Simulation summary

Task: estimate the r2SCAN result for CoNi2In5 (C222).
Answer: unit-cell volume 867.8 Å³, number of formula units Z 6 and volume per atom 18.08 Å³

Task: estimate the PBE result for NiAs-type IrSn (P63/mmc).
Answer: conventional cell volume 79.26 Å³, number of atoms in the cell 4 and volume per atom 19.81 Å³